Computed values

1. HfTiN2 (P4/mmm): r2SCAN ρ (I ∥ a) at room temperature 25 μΩ cm, c-axis resistivity at room temperature 21 μΩ cm
2. W3Ta (P4/mmm, no. 123): PBEsol+SOC ρ (I ∥ a) at room temperature 4.6 μΩ cm, c-axis resistivity at room temperature 4.4 μΩ cm
3. Hf2ZrC2 (R-3m): PBEsol+SOC ρ (I ∥ a) at room temperature 18 μΩ cm, c-axis resistivity at room temperature 32 μΩ cm
4. PtLa5Se4 (I4/mmm, no. 139): r2SCAN ρ (I ∥ a) at room temperature 57 μΩ cm, c-axis resistivity at room temperature 97 μΩ cm
5. InZr2N (R-3m, no. 166): r2SCAN ρ (I ∥ a) at room temperature 30 μΩ cm, c-axis resistivity at room temperature 34 μΩ cm
6. PuGe3 (Pm-3m, no. 221): PBEsol ρ (I ∥ a) at room temperature 65 μΩ cm, electrical resistivity along the b axis at room temperature 59 μΩ cm, c-axis resistivity at room temperature 59 μΩ cm
7. IrRhLa2B2N2 (P-4m2, no. 115): PBEsol+SOC ρ (I ∥ a) at room temperature 22 μΩ cm, c-axis resistivity at room temperature 24 μΩ cm
8. GaNi4Sc5 (P4/mmm, no. 123): r2SCAN ρ (I ∥ a) at room temperature 14 μΩ cm, c-axis resistivity at room temperature 26 μΩ cm
9. Gd2BiO2 (I4/mmm): PBEsol ρ (I ∥ a) at room temperature 36 μΩ cm, c-axis resistivity at room temperature 12000 μΩ cm
10. RuMg2Er2 (I4/mmm, no. 139): r2SCAN ρ (I ∥ a) at room temperature 13 μΩ cm, c-axis resistivity at room temperature 9.2 μΩ cm
11. Nb5S4 (I4/m): r2SCAN ρ (I ∥ a) at room temperature 120 μΩ cm, c-axis resistivity at room temperature 76 μΩ cm
12. Ti3Rh2In3 (P-62m): r2SCAN ρ (I ∥ a) at room temperature 96 μΩ cm, c-axis resistivity at room temperature 29 μΩ cm
13. Zn12Dy (I4/mmm, no. 139): r2SCAN ρ (I ∥ a) at room temperature 13 μΩ cm, c-axis resistivity at room temperature 7.0 μΩ cm
14. hexagonal MnPtGa (P63/mmc): PBEsol ρ (I ∥ a) at room temperature 13 μΩ cm, c-axis resistivity at room temperature 16 μΩ cm
15. hexagonal NiSb: r2SCAN ρ (I ∥ a) at room temperature 7.7 μΩ cm, c-axis resistivity at room temperature 9.9 μΩ cm